* BiOF (I-4): r2SCAN, harmonic lowest optical phonon at Γ (negative if imaginary) by r2SCAN 58 cm⁻¹, highest phonon at Γ without the LO shift by r2SCAN 521 cm⁻¹, lowest phonon among the waves that double the cell (negative if imaginary) by r2SCAN 14 cm⁻¹, most imaginary phonon (negative, or 0 if there is none) by r2SCAN 0 cm⁻¹, top of the phonon spectrum by r2SCAN 547 cm⁻¹, mean phonon frequency by r2SCAN 231 cm⁻¹
* In2TiF6 (P-3m1, #164): r2SCAN+rVV10, harmonic lowest optical phonon at Γ (negative if imaginary) by r2SCAN -35 cm⁻¹, highest phonon at Γ without the LO shift by r2SCAN 609 cm⁻¹, lowest phonon among the waves that double the cell (negative if imaginary) by r2SCAN -38 cm⁻¹, most imaginary phonon (negative, or 0 if there is none) by r2SCAN -38 cm⁻¹, top of the phonon spectrum by r2SCAN 670 cm⁻¹